| Formula | Space group | System | Method | Remark | Result |
|---|---|---|---|---|---|
| triclinic BaFeSe₂O₈ | P1̄, triclinic | calculated at 600 K | r2SCAN+U | - | κph ∥ a 1.4 W/mK; κL,b 1.4 W/mK; c-axis lattice thermal conductivity 0.99 W/mK |
| trigonal BiMg₃Sb | P3m1, trigonal | calculated at 300 K | r2SCAN+rVV10 | - | κph 1.3 W/mK; isotopically pure κph 1.3 W/mK; lattice thermal conductivity κL for 100 nm grains 1.0 W/mK; lattice contribution to the thermal diffusivity 0.86 mm²/s; volumetric heat capacity at constant volume 1.47 MJ/(m³ K); heat-capacity-weighted mean anharmonic linewidth relative to frequency (%) 7.9 |
| CoPtO2 | R-3m | at 600 K | r2SCAN+U | metallic, and in good metals electrons carry most of the heat; by r2SCAN, their part is 190 W/(m K) at 300 K; the lattice part leaves out scattering by electrons, so may be too high | κph 53 W/mK; isotopically pure κph 53 W/mK; lattice thermal conductivity κL for 100 nm grains 28 W/mK; lattice contribution to the thermal diffusivity 14 mm²/s; volumetric heat capacity at constant volume 3.63 MJ/(m³ K); heat-capacity-weighted mean anharmonic linewidth relative to frequency (%) 0.58 |
| Y2S3 | Pnma | at 300 K | r²SCAN | - | κph ∥ a 3.0 W/mK; κL,b 4.8 W/mK; c-axis lattice thermal conductivity 3.2 W/mK |